Simulation summary

r²SCAN predicts that Mg2Zn2InNS4 [#156] has a volume of the conventional unit cell (80 atoms) of 1434 Å³ and a volume per atom of 17.92 Å³.
optPBE-vdW predicts that Ca2MgNSb [#123] has a unit cell volume of 105.1 Å³ and a number of formula units Z of 1.
r²SCAN+rVV10 gives Li4Sr3Si2N6 [#12] a unit cell volume of 375.0 Å³, a number of formula units Z of 2 and a volume per atom of 12.50 Å³.
GFN1-xTB (tight binding) predicts that boron nitride (BN) [#187] has a unit cell volume of 37.04 Å³ and a number of formula units Z of 2.